r2SCAN+rVV10 gives Ca2MgSbAs (space group Cmc21) (at 600 K) a lattice thermal conductivity (a) of 2.0 W/(m K), a lattice thermal conductivity (b) of 1.2 W/(m K) and a lattice thermal conductivity (c) of 1.4 W/(m K). r2SCAN predicts that Cl6HgPdTl2 (space group C2/m) (sheared by +4.5% between the [001] and [010] axes) has a lowest optical phonon at the zone centre (negative if imaginary) of 26.72 cm⁻¹, a mean electronic relative permittivity of 4.029 and a long-wavelength refractive index (mean over directions) of 2.007. r2SCAN+D3(BJ) predicts that ordered Hf0.25Zr0.75Se1.5Te0.5 (space group P3m1) (at 3 gigapascals) has a change in volume of -7.333 %. r2SCAN gives Mg3InAl (space group Pnma) a permittivity at 633 nm (ε1) of -37 and a permittivity at 633 nm (ε2) of 22. r2SCAN+rVV10 shifted to the HSE06 gap gives C10H9Cl2NO3 (space group P-1) a refractive index at long wavelengths of 1.75, an electronic permittivity of 3.07, a refractive index at 589 nm of 1.79, a birefringence at long wavelengths of 0.257, a birefringence at 589 nm of 0.293 and a Abbe number of 26. HSE06 predicts that a complex of F on the O site and N in an interstitial position (F(O)–N(i)) in baddeleyite-type HfO2 (remark: F_O–N_i can rearrange into a lower defect) has a transition level above valence band (+4/+3) of 0.76 eV, a transition level below conduction band (+4/+3) of 4.92 eV, a transition level above valence band (+3/+2) of 1.87 eV, a transition level below conduction band (+3/+2) of 3.82 eV, a transition level above valence band (+2/0) of 2.22 eV and a transition level below conduction band (+2/0) of 3.47 eV. r2SCAN+U predicts that O24P6SbTi3V2 (space group R3) has an energy of formation of -2.6 eV/atom. r2SCAN predicts that Au2Ga (space group P21/m) has a colour CIELAB (L*) of 85, a colour CIELAB (a*) of 0.00, a colour CIELAB (b*) of 1 and a colour CIELAB (C*) of 1. PBEsol predicts that Mg3Zn2O5 (space group R-3m) (+0.8% biaxial strain in the (0001) plane) has an energy relative to the unstrained cell of 1.226 meV/atom and a mean in-plane stress, positive in tension of 2.843 GPa. r2SCAN+rVV10 predicts that C10H14CuN4O12 (space group P-1) has a bulk over shear modulus of 2.56, a longitudinal sound speed of 4.41 km/s, a transverse sound speed of 2.23 km/s, a mean sound speed of 2.50 km/s, a Debye temperature of 358 K and a minimum lattice thermal conductivity of 1.1 W/(m K). a dielectric-dependent hybrid with spin–orbit coupling gives the BaHf0.75Sn0.25O3/La0.5Bi0.5YO3 interface, (001) orientation, at the in-plane lattice constant of BaSnO3 (remark: this method failed a lab check: barrier for electrons) an electron barrier from the first layer into the second of -0.497 eV. r2SCAN predicts that CaLa8S12 (space group Cc) has a volume of 24 Å³/atom. r2SCAN+rVV10 gives As2O7Si2 (space group P-1) a nearest neighbours (Si–O) of 1.61 Å and a nearest neighbours (As–O) of 1.76 Å. r2SCAN gives AgBa2Zn7 (space group P-4m2) a nearest neighbours (Zn–Zn) of 2.61 Å, a nearest neighbours (Ag–Zn) of 2.63 Å and a nearest neighbours (Ba–Zn) of 3.50 Å. r2SCAN predicts that BaCaPb (space group Pnma) has an energy above hull of 0.0 meV/atom, a cohesive energy of 3.10 eV/atom, a density of 5.47 g/cm³ and a formation energy with spin-orbit coupling of -0.800 eV/atom. r2SCAN predicts that iridium dissolved at low concentration in ε-Cu3Sn (space group Pmmn) (remark: it replaces Cu; with a chemical potential of 0.0 eV for the replaced atom) has a heat of solution from its element of -0.11 eV. PBEsol predicts that AlB2N2P (space group I-4m2) (remark: doubtful) has a mean electronic relative permittivity of 7.509 and a long-wavelength refractive index (mean over directions) of 2.740. HSE06 gives breithauptite (NiSb) a lowest optical phonon at the zone centre (negative if imaginary) of 136.4 cm⁻¹. HSE06 gives Cr3SSe3 (space group Cm) a calculated gap of one spin of 2.27 eV. r2SCAN gives AlRhZr (space group Pnma) a mean Bader charge (Zr) of 1.56 e, a mean Bader charge (Rh) of -2.98 e and a mean Bader charge (Al) of 1.42 e. r2SCAN gives AgCuIn2S4 (space group I-42m) a largest shear thickness coupling k2 of 2.7 %, a largest clamped film e31f of 0.31 C/m² and a largest harvesting figure of 0.9 GPa. HSE06 predicts that NPtSbSr2 (space group P4/mmm) has a calculated band gap of 0.0 eV. r2SCAN+D3 predicts that non-crystalline Se0.45Te0.3As0.16Si0.09 (remark: a learned potential made the glass) has a calculated gap without tail states of 1.398 eV. r2SCAN+rVV10 gives a random alloy of W0.119Mo0.881S2 (space group P63/mmc) an energy of formation of -1.0 eV/atom. r2SCAN predicts that ordered RuSe0.5S1.5 (space group P2_1) has an energy above hull of 25 meV/atom, a cohesive energy of 4.63 eV/atom and a density of 6.69 g/cm³. r2SCAN gives AlCHfTi2 (space group P4/mmm) an absorption of a small sphere in water (400 to 700 nm) of 9.7 μm²/μm³ and an absorption of a small sphere in water (700 to 1350 nm) of 5.1 μm²/μm³. r2SCAN predicts that SrZnGa3 (space group I-4m2) has a quadrupole coupling size (Zn) of 12.7 MHz and a highest NQR line (Zn) of 3.80 MHz. r2SCAN gives HfNb3 (space group Cmcm) an interband ε2 (0.5 eV) of 149, an interband ε2 (0.75 eV) of 83, an interband ε2 (1 eV) of 49, an interband ε2 (1.25 eV) of 31, an interband ε2 (1.5 eV) of 21 and an interband ε2 (2 eV) of 13. r2SCAN predicts that the (001) surface of WMo (space group P4/nmm) (ending in 2 Mo over WMo) has a work function of 3.8 eV. HSE06 gives CuGaTe4Zn2 (space group I-42m) a net moment of 0.0 μB/atom. r2SCAN+rVV10 with HSE06 band edges gives the trigonal La2O2S(01-11)/orthorhombic Sr2Si(001) heterointerface a valence offset (film less substrate) of -2.81 eV and a conduction offset (film less substrate) of 0.48 eV. HSE06 predicts that K2O4U (space group Cmmm) (remark: without LO-TO splitting) has a top optical phonon of 728 cm-1.